Formula & System & Functional & Cubic forces at classical thermal displacements percent of harmonic & Four phonon percent of heat carrying phonons scattering & Tunnelling percent of conductivity \\
\hline
L12 VCo3 & at 600 K & DFT-r2SCAN & 20 & 31 & 1 \\